Simulation summary

[r2SCAN+D3(BJ)-ATM] KRhS₂ [#164]: unit cell volume = 79.84 Å³, number of formula units Z = 1
[r²SCAN] V₅Co [#10]: volume of the conventional unit cell (Z = 1) = 75.33 Å³, volume per atom = 12.55 Å³
[r²SCAN] Fe₅Co₂Al₇ [#10]: volume of the unit cell = 170.8 Å³, number of formula units Z = 1
[r²SCAN] HfNb3O8 [Immm]: unit cell volume (Z = 2) = 288.3 Å³, volume per atom = 12.01 Å³
[rev-vdW-DF2] Hf₂WS₃Te₃ [#8]: unit cell volume (18 atoms) = 427.5 Å³
[r²SCAN] Mg3InN [Pm-3m]: cell volume V = 82.85 Å³, number of formula units Z = 1
[MACE-MPA-0 (machine-learned potential)] La2Al2Ge [Cmcm]: unit-cell volume = 510.9 Å³, number of atoms in the cell = 20
[PW91] NiInSi [#107]: cell volume V (6 atoms) = 99.59 Å³
[PET-OMAD-S (machine-learned potential)] In3GaAl4N6P2 [Cm]: cell volume V = 462.3 Å³, number of formula units Z = 2, volume per atom = 14.45 Å³
[LDA] Mg₂CdO₃ [#12]: volume of the unit cell (24 atoms) = 249.0 Å³
[r2SCAN+D3(BJ)] NbMoReWS₈ [#25]: volume of the conventional unit cell = 214.8 Å³, number of formula units Z = 1, volume per atom = 17.90 Å³
[PBE] MoS2 [Cm]: volume of the unit cell (36 atoms) = 697.7 Å³
[r2SCAN+rVV10] Cs₂ScGaS₄ [#70]: unit cell volume (64 atoms) = 2042 Å³
[PBEsol] CdMnSb2 [P4/nmm]: volume of the conventional unit cell = 179.9 Å³, number of formula units Z = 2, volume per atom = 22.48 Å³
[PET-MAD-S 1.6+D3(BJ) (machine-learned potential)] CBrN [#59]: unit cell volume (6 atoms) = 133.9 Å³, volume per atom = 22.31 Å³
[r²SCAN] FrRbAg₂Te₂ [#12]: cell volume = 441.9 Å³, number of atoms in the cell = 12
[r2SCAN+rVV10] In₂SbTe₂ [#164]: unit cell volume = 2791 Å³, number of atoms in the cell = 80
[r²SCAN] IrRh2Zn [Cmmm]: unit cell volume = 110.0 Å³, number of formula units Z = 2, volume per atom = 13.75 Å³
[r²SCAN] Li3PO4 [I-42m]: conventional cell volume (16 atoms) = 152.9 Å³, volume per atom = 9.557 Å³
[HSE06] TaNbCuAl₃ [#160]: unit cell volume (hexagonal axes) = 269.6 Å³, number of atoms in the cell = 18, volume per atom = 14.98 Å³
[r²SCAN] Sr₂Ir₃Au [#166]: cell volume (hexagonal axes) = 353.8 Å³, number of atoms in the cell = 18, volume per atom = 19.65 Å³
[r2SCAN+D3(BJ)] BiPTe₂I₂ [#6]: cell volume = 211.5 Å³, number of formula units Z = 1, volume per atom = 35.26 Å³
[PBEsol] Cs₃V₂CrF₁₂ [#38]: conventional cell volume (Z = 2) = 619.0 Å³, volume per atom = 17.20 Å³
[optB86b-vdW] calcium zinc oxysulfide [#186]: volume of the unit cell = 137.7 Å³, number of atoms in the cell = 8, volume per atom = 17.21 Å³
[rev-vdW-DF2] InSbS [#8]: cell volume (12 atoms) = 334.4 Å³
[r²SCAN] Cr₂In [#139]: unit cell volume (Z = 2) = 85.99 Å³
[HSE06] Hg₇S₂Se₂Te₃ [#160]: unit cell volume (hexagonal axes, 42 atoms) = 1298 Å³, volume per atom = 30.91 Å³
[rev-vdW-DF2] In₈SeS₇ [#160]: cell volume V (hexagonal axes) = 1306 Å³, number of formula units Z = 3
[r²SCAN] K₂Sc₂Se₃ [#166]: cell volume V (hexagonal axes, 21 atoms) = 607.9 Å³
[PET-OMat-S (machine-learned potential)] HfTi3Ge4Si4 [C2]: conventional cell volume (24 atoms) = 376.6 Å³, volume per atom = 15.69 Å³
[r²SCAN] Ti₄IrIn [#12]: conventional cell volume = 201.2 Å³, number of formula units Z = 2
[PBEsol] Ba₄AsSe₂F [#10]: cell volume = 264.5 Å³, number of atoms in the cell = 8